crystal	symmetry	method	remark	ΔH_mix relative to Sb₂AsTe₂ (C2/m) and Sb₂AsSe₂ (C2/m) [meV/atom]
Sb4As2TeSe3	Cm	LDA	doubtful: it includes the strain energy of another functional's geometry	12.27